DFT results

compound	symmetry	method	result
Nb4V3Mo2	P-3m1	r2SCAN+SOC	conventional cell volume (Z = 1) 143.1 Å³; volume per atom 15.91 Å³
HfWO₅	Pm	AM05	conventional cell volume 180.8 Å³; number of atoms in the cell 14; volume per atom 12.92 Å³